Calculated properties

Task: estimate the r2SCAN+rVV10 with HSE06 band edges result for an interstitial H atom (Hᵢ) in SrCa₂P₂ (P3̄m1) (at the chemical potential limit most favorable to the defect) (remark: further charges may be stable).
Answer: defect formation energy ΔHD,q (q = +1, EF = EV) -0.05 eV and defect formation energy ΔHD,q (q = -1, EF = EV) 2.38 eV

Task: estimate the DFT (r2SCAN) result for ZrMnSi (Pnma).
Answer: 44 component of the elastic stiffness tensor in Voigt notation 113 GPa, 55 component of the elastic stiffness tensor in Voigt notation 103 GPa and 66 component of the elastic stiffness tensor in Voigt notation 124 GPa

Task: estimate the DFT (r2SCAN) result for Na₂RuOsO₆ (P2₁/c).
Answer: magnitude of e²qQ/h at the Ru site 7.68 MHz and highest ν_NQR(Ru) 2.06 MHz

Task: estimate the DFT (r2SCAN) result for SrAg₂SiF₈ (P2/m).
Answer: E_above_hull 80 meV per atom, energy of cohesion 4.45 eV per atom and crystal density 4.71 g/cm3

Task: estimate the r2SCAN+rVV10 result for I41/amd ZrSiO4(100) on Cccm SrGa2Te4(010).
Answer: work of separation 0.62 J/m², shortest film–substrate distance 2.42 angstrom and interfacial dipole energy 0.80 eV

Task: estimate the HSEsol result for Ag₃HgPO₄ (P1).
Answer: computed direct band gap 2.46 eV, crystal density 7.98 g/cm3 and energy above the lowest-energy combination of other phases -2 meV per atom

Q: What does DFT (r2SCAN) give for InGa₁₂AlN₁₄ (R3)?
A: The enthalpy of formation is -0.7 eV per atom.

Task: estimate the r2SCAN+rVV10 result for amorphous Ti65Al35 oxide (remark: a learned potential made the glass).
Answer: optical dielectric constant 4.56 and static dielectric constant (electronic + ionic) 20.3

Q: What does r2SCAN with spin–orbit coupling give for holes in BaHfS3 (Pnma)?
A: The thermopower at 300 K for a doping level of 1e+18 cm⁻³ is 585 μV K⁻¹, the thermopower at 300 K for a doping level of 1e+19 cm⁻³ is 395 μV K⁻¹, the thermopower at 300 K for a doping level of 1e+20 cm⁻³ is 243 μV K⁻¹ and the thermopower at 300 K for a doping level of 1e+21 cm⁻³ is 112 μV K⁻¹.

Q: What does r2SCAN+U give for CaCrSiO5 (C2/c)?
A: The total magnetic moment per atom is 0.2 Bohr magnetons per atom.

Task: estimate the DFT (r2SCAN) result for Zn₂Be₁₁S₁₂ (C2/c).
Answer: elastic shear modulus 59 GPa and E-modulus 144 GPa

Q: What does r2SCAN+rVV10 give for a P6₃/mmc Ti₃SiC₂ (0001)/R3̄m KNdS₂ (0001) stack (remark: this method failed a lab check: work of separation)?
A: The work of separation is 0.36 J/m².